- CCl2Se4 (Pna21, orthorhombic): HSE06+D3 unit-cell volume 760.2 Å³, number of formula units Z 4
- α-calcium silicon nitride: AM05 unit-cell volume (64 atoms) 769.3 Å³
- YNiSn (P-62m, hexagonal): DFT (r2SCAN) unit-cell volume 178.7 Å³, number of atoms in the cell 9
- Pb4TeSO10 (Cm): DFT-PBEsol unit-cell volume 531.3 Å³, number of atoms in the cell 32, volume per atom 16.60 Å³
- Al3BP4 (P-43m): DFT (r2SCAN) unit-cell volume 145.2 Å³, number of atoms in the cell 8
- Cs2Ru4As3P (Amm2, orthorhombic): N12 unit-cell volume 470.6 Å³, number of atoms in the cell 20
- Hf2TiCoV4Ge4 (Amm2, orthorhombic): PET-OMat-S (machine-learned potential) unit-cell volume (24 atoms) 376.3 Å³
- GeAs2STe3 (Imm2): DFT-PBE unit-cell volume (14 atoms) 390.1 Å³